When VMoO5F [Pc] is calculated with Meep, on r2SCAN+U with the gap of HSE06, the wire-grid polarisation extinction ratio for 248 nm light is 38.4 dB and the transmission of the wire grid at 248 nm is 39 %.
When Zr6ZnBi2 intermetallic [P-62m] is calculated with Meep, on r2SCAN, the wire-grid polarisation extinction ratio for 248 nm light is 28.9 dB and the transmission of the wire grid at 248 nm is 45 %.